With r2SCANh, we obtain for trigonal Lu2MoO6 in #150 a volume of the conventional unit cell (27 atoms) of 342.6 Å³ and a volume per atom of 12.69 Å³.

With DFT (PBEsol), we obtain for tetragonal Sc3Pd2Ag in #123 a unit-cell volume (Z = 1) of 108.4 Å³.

Calculations on rhombohedral MnInF6 in #166 with r2SCAN meta-GGA yield a volume of the conventional unit cell (hexagonal axes, Z = 3) of 280.5 Å³ and a volume per atom of 11.69 Å³.

Calculations on V2TiO5 in Cmcm with r2SCAN meta-GGA yield a cell volume of 363.2 Å³ and a number of atoms in the cell of 32.

With r2SCAN meta-GGA, we obtain for orthorhombic Gd3AlO6 in #36 a conventional cell volume (Z = 4) of 545.2 Å³.

Calculations on trigonal ordered WS0.5Se1.5 in #156 with GFN1-xTB (tight binding) yield a unit cell volume of 109.9 Å³ and a number of atoms in the cell of 6.

Calculations on trigonal MoMnP2 in #164 with MACE-MPA-0 (machine-learned potential) yield a unit-cell volume (4 atoms) of 52.76 Å³ and a volume per atom of 13.19 Å³.

Calculations on orthorhombic TiTaW2 in #47 with r2SCAN meta-GGA yield a cell volume V of 65.56 Å³ and a number of formula units Z of 1.

With r2SCAN meta-GGA, we obtain for orthorhombic Tc6RuRh in #25 a cell volume of 112.1 Å³ and a number of atoms in the cell of 8.

Calculations on orthorhombic Mn3Co2Ni7 in #47 with DFT (PBEsol) yield a unit cell volume of 127.7 Å³, a number of formula units Z of 1 and a volume per atom of 10.64 Å³.

Calculations on rhombohedral Al4BSb5 in #160 with DFT-LDA yield a volume of the conventional unit cell (hexagonal axes) of 786.8 Å³, a number of formula units Z of 3 and a volume per atom of 26.23 Å³.

Calculations on orthorhombic Sn3ZnO4 in #38 with rVV10 yield a cell volume (Z = 4) of 589.2 Å³ and a volume per atom of 18.41 Å³.

Calculations on Sc3CoAl3Ga2 in P-62m with DFT-LDA yield a conventional cell volume of 144.6 Å³ and a number of formula units Z of 1.

Calculations on orthorhombic NbTaGe in #69 with r2SCAN meta-GGA yield a unit cell volume of 414.6 Å³ and a number of atoms in the cell of 24.

With r2SCAN meta-GGA, we obtain for NaZnSb in P4/nmm a conventional cell volume of 145.4 Å³ and a number of formula units Z of 2.

With PET-OMat-S (machine-learned potential), we obtain for rhombohedral Al4NP2As in #160 a unit-cell volume (hexagonal axes) of 449.5 Å³ and a number of formula units Z of 3.